{"compound": "B2 ruthenium aluminide", "space_group": "Pm3̄m", "method": "DFT-PBE", "unit-cell volume (2 atoms) [Å³]": 27.10}
{"compound": "monoclinic Be₂Pb₂PAs₃", "space_group": "C2", "method": "DFT-PBEsol", "unit-cell volume (16 atoms) [Å³]": 356.6}
{"compound": "tetragonal Al₃GaP₂N₂", "space_group": "I4/mmm", "method": "DFT-HSE06", "unit-cell volume [Å³]": 201.3, "number of formula units Z": 2, "volume per atom [Å³]": 12.58}
{"compound": "tetragonal hafnium titanium nitride HfTi₄N₄", "space_group": "I4/m", "method": "DFT-r2SCAN", "unit-cell volume (Z = 2) [Å³]": 197.1}
{"compound": "tetragonal Au-Rh-In compound Au₂RhIn", "space_group": "P4/mmm", "method": "DFT-r2SCAN", "cell volume V (Z = 1) [Å³]": 68.08}
{"compound": "β-quartz germania", "space_group": "P6₂22", "method": "PET-MAD-S 1.6 (machine-learned potential)", "cell volume (9 atoms) [Å³]": 147.6}
{"compound": "monoclinic potassium rubidium copper antimonide K₃RbCu₂Sb₂", "space_group": "Pm", "method": "DFT-r2SCAN", "unit cell volume (8 atoms) [Å³]": 267.2, "volume per atom [Å³]": 33.40}
{"compound": "rhombohedral sodium copper phosphide Na₃Cu₃P₂", "space_group": "R3̄m", "method": "DFT-PBEsol", "unit-cell volume (hexagonal axes, 24 atoms) [Å³]": 433.2, "volume per atom [Å³]": 18.05}
{"compound": "MoAl", "space_group": "Cm", "method": "DFT-r2SCAN", "unit-cell volume [Å³]": 182.5, "number of atoms in the cell": 12}
{"compound": "B20 PtAl", "space_group": "P213", "method": "DFT-PBE", "unit cell volume [Å³]": 118.7, "number of formula units Z": 4}
{"compound": "YScSi2O7", "space_group": "C2", "method": "PET-OMAD-S (machine-learned potential)", "unit cell volume (Z = 2) [Å³]": 266.5, "volume per atom [Å³]": 12.11}
{"compound": "tetragonal Ni-Be-Zn compound Ni₆Be₅Zn₃", "space_group": "P4/mmm", "method": "DFT-r2SCAN", "conventional cell volume [Å³]": 137.8, "number of atoms in the cell": 14}
{"compound": "Mg3Zn3S2Se4", "space_group": "Cm", "method": "DFT-PBEsol", "volume of the conventional unit cell (Z = 2) [Å³]": 553.8}
{"compound": "hexagonal lanthanum niobium germanide LaNbGe₃", "space_group": "P6₃/mmc", "method": "SevenNet-0 (machine-learned potential)", "volume of the unit cell [Å³]": 210.4, "number of formula units Z": 2}
{"compound": "cubic Hf-Au-Tl compound HfAuTl", "space_group": "F4̄3m", "method": "DFT-r2SCAN", "unit cell volume [Å³]": 272.2, "number of formula units Z": 4, "volume per atom [Å³]": 22.68}
{"compound": "cubic lead metastannate", "space_group": "Fd3̄m", "method": "r²SCAN+SOC", "unit cell volume (Z = 16) [Å³]": 1198, "volume per atom [Å³]": 14.98}